- AlSc3O6 in R-3: r2SCAN shear modulus μ 95 GPa, elastic modulus (E) 246 GPa
- Sn2PoSe6 in C2/m: r2SCAN+rVV10 ΔEf -0.33 eV/atom
- GeSi5N8 in F-43m, +0.8% uniaxial strain along [111]: GAM strain-induced change in total energy 0.977 meV/atom, σ_uniaxial (tensile > 0) 5.233 GPa
- CdSrK2Sb2 in Pmc21: r2SCAN+rVV10 Pugh's ratio B/G 1.67, longitudinal speed of sound 3.35 km/s, transverse elastic wave velocity vt 1.93 km/s, average sound velocity 2.15 km/s, θD 199 K, κ_min 0.39 W m-1 K-1
- Ga2AuY2 in C2/m: r2SCAN bulk modulus 87 GPa
- InAt in Cmcm: r2SCAN+rVV10 electron effective mass along c 0.11 mₑ, effective electron mass in the a direction 0.18 mₑ, electron mass parallel to the b-axis 0.31 mₑ
- MgZnSi2As4 in I-4: r2SCAN shifted to the HSE06 gap calculated optical absorption onset relative to Eg 0.28 eV, direct absorption onset at α = 10 μm⁻¹ 2.71 eV, direct contribution to the absorption coefficient at 589 nm 1.1 per μm, ideal solar cell efficiency for a 0.5 μm thick absorber with direct absorption only 18.6 %
- F-43m AlAs(110) on F-43m AlP(110): r2SCAN+rVV10 with HSE06 band edges valence band offset of AlAs with respect to AlP 0.718 eV, conduction band offset of AlAs with respect to AlP 0.433 eV
- BeCaBaN2 in Cmcm: r2SCAN (remark: doubtful: the cell and its end members may not have kept one structure) enthalpy of mixing ΔH_mix from the I4/mmm end members Ba2BeN2 and Ca2BeN2 86.23 meV/atom
- Ga2PdTb(110) in Cmcm, outermost layer Tb, subsurface Pd: r2SCAN workfunction 2.96 eV
- SrSiP2 in I-42d, free carriers (electrons): r2SCAN with spin–orbit coupling absolute Seebeck coefficient S(T = 900 K) at doping level N = 1e+18 cm⁻³ -738 μV K⁻¹, absolute Seebeck coefficient S(T = 900 K) at doping level N = 1e+19 cm⁻³ -540 μV K⁻¹, absolute Seebeck coefficient S(T = 900 K) at doping level N = 1e+20 cm⁻³ -346 μV K⁻¹, absolute Seebeck coefficient S(T = 900 K) at doping level N = 1e+21 cm⁻³ -165 μV K⁻¹
- Hf2GaC in P63/mmc: PBEsol lowest zone-center optical phonon frequency (negative if imaginary) 52.85 cm-1, ρab (phonon-limited, 300 K) 12.68 μΩ cm, c-axis resistivity due to electron-phonon scattering at 300 K 67.34 μΩ cm, electron-phonon coupling parameter 0.252, mean free path of electrons at 300 K 10.63 nm